First-principles data

crystal & space group & case & method & remark & result \\
\hline
cubic CrW$_{3}$ & Fm-3m & - & HSE06 & - & E$_{f}$ 0.3 eV/atom \\
tetragonal Ta$_{2}$AcRb$_{2}$O$_{7}$ & I4/mmm & - & r²SCAN & - & daylight transmittance of a 10 nm film 97 %; hyperbolic bandwidth 1.15 eV; interband ε$_{2}$ averaged over 800–2500 nm 0.92 \\
monoclinic CaSrBa$_{2}$Se$_{4}$ & P2/m & negative charge carriers (e⁻) & HSE06 with spin–orbit coupling & - & maximum PF/τ at 300 K 9.6 ×10¹⁰ W/(m K² s); maximum PF/τ at 600 K 28 ×10¹⁰ W/(m K² s); maximum PF/τ at 900 K 51 ×10¹⁰ W/(m K² s) \\
trigonal CoIr$_{2}$Sc$_{3}$ & P-3m1 & (10-10) facet, 11.6 Å film & PBEsol & - & net magnetic moment μ 0.0 μB/atom \\
hexagonal BN (boron nitride) & P-6m2 & negative charge carriers (e⁻) & HSE06 with spin–orbit coupling & - & Seebeck coefficient α for a doping density of 1e+18/cm³ at 300 K -657 μV K⁻¹; Seebeck coefficient α for a doping density of 1e+19/cm³ at 300 K -459 μV K⁻¹; Seebeck coefficient α for a doping density of 1e+20/cm³ at 300 K -263 μV K⁻¹; Seebeck coefficient α for a doping density of 1e+21/cm³ at 300 K -94 μV K⁻¹ \\
cubic Gd$_{2}$O$_{3}$ (gadolinium oxide) & Ia-3 & at 600 K & r²SCAN & - & frequency at 50% cumulative lattice thermal conductivity 46 cm⁻¹; frequency at 90% cumulative lattice thermal conductivity 109 cm⁻¹ \\
monoclinic GdSbBr$_{6}$ & C2 & - & r²SCAN+rVV10 & - & number of electrons in occupied 4p states per Br atom 5.3; VBM-referenced center of mass of the occupied Br 4p partial DOS -1.97 eV \\
orthorhombic MgPt$_{3}$ & Cmmm & - & HSE06 & - & lowest zone-center optical phonon frequency (negative if imaginary) 79.93 cm⁻¹ \\
Pb2Se5 & P1 & - & r²SCAN+rVV10 and r²SCAN & signs depend on the cell's orientation & e$_{31}$ 1.02 C/m²; e$_{32}$ 0.78 C/m²; e$_{33}$ -0.08 C/m²; e$_{34}$ 0.16 C/m²; e$_{35}$ 0.42 C/m²; e$_{36}$ -0.08 C/m² \\
baddeleyite (zirconia) & - & substitutional La on the Zr site adjacent to a F interstitial & HSE06 & La_Zr–F_i(+1) can rearrange into a lower defect; the host may rearrange around La_Zr–F_i(+1); a lower state of La_Zr–F_i(+1) may be missing; the host may rearrange around La_Zr–F_i(0) & (+/0) donor level above the valence band 0.48 eV; (+/0) donor level below the conduction band 4.73 eV \\
Ba2InSbSe5 & Cmc21 & (100) surface, ending in Ba2InSbSe5 over Ba2InSbSe5 & r²SCAN+rVV10 & - & surface formation energy 0.7 J/m² \\
AgInSiS4 & I-4 & - & r²SCAN & - & E$_{f}$ -0.7 eV/atom \\